Calculated properties

ZnTiSb(PO4)3 (#161)
functional: HSE
theoretical least direct gap: 2.38 eV
theoretical band gap with spin-orbit coupling: 2.36 eV
theoretical least direct gap with spin-orbit coupling: 2.38 eV

CsK2AsS4 (#121)
functional: HSE
theoretical least direct gap: 3.31 eV
theoretical band gap with spin-orbit coupling: 3.29 eV

CdGeTeO6 (#149)
functional: HSE
theoretical least direct gap: 4.25 eV

LiAg3HfS4 (#215)
functional: HSE
theoretical least direct gap: 2.89 eV
theoretical band gap with spin-orbit coupling: 2.43 eV
theoretical least direct gap with spin-orbit coupling: 2.81 eV

AgRuF7 (#14)
functional: HSE
theoretical least direct gap: 2.67 eV

GeTe2 (P21/c)
functional: HSE
theoretical least direct gap: 1.27 eV

calcite CaCO3 (R-3c)
functional: HSE
theoretical least direct gap: 7.32 eV
theoretical band gap with spin-orbit coupling: 7.13 eV

Na2MoO4 (Fd-3m)
functional: HSE
theoretical least direct gap: 6.00 eV
theoretical band gap with spin-orbit coupling: 5.98 eV
experiment: optical gap 4.57 eV (absorption edge from [F(R)hv]^2 plot, UV-Vis diffuse reflectance)

Pb3SnTe4 (#123)
functional: GW (G0W0 from r2SCAN)
theoretical least direct gap: 0.71 eV
quasiparticle weight at valence top: 0.78
quasiparticle weight at conduction bottom: 0.78

C11H13N3O9Zn (P-1)
functional: HSE
theoretical least direct gap: 4.74 eV
theoretical band gap with spin-orbit coupling: 4.63 eV

Sb2TeSe2 (R-3m)
functional: HSE06+D3
theoretical least direct gap: 0.52 eV
density: 6.53 g/cm³
energy above competing phases: 46 meV/atom

PtC10N2H10Cl2 (P-1)
functional: HSE
theoretical least direct gap: 3.63 eV
theoretical band gap with spin-orbit coupling: 3.38 eV
theoretical least direct gap with spin-orbit coupling: 3.38 eV

Ca2LaRuO6 (#14)
functional: HSE
theoretical least direct gap: 2.86 eV

C7H12O6 (#4)
functional: r2SCAN+rVV10
theoretical least direct gap: 4.55 eV

CsUBr5 (#15)
functional: HSE
theoretical least direct gap: 3.22 eV

SiS (Cmc21)
functional: GW (G0W0 from r2SCAN)
theoretical least direct gap: 1.26 eV
quasiparticle weight at valence top: 0.75
quasiparticle weight at conduction bottom: 0.76